compound	space group	method	result
ferroelectric LiTaO3	R3c	RPBE	cell volume V (hexagonal axes, 30 atoms) 335.0 Å³
Cd2 In1 Na1 S4	No. 8	vdW-DF-cx	cell volume V (16 atoms) 417.0 Å³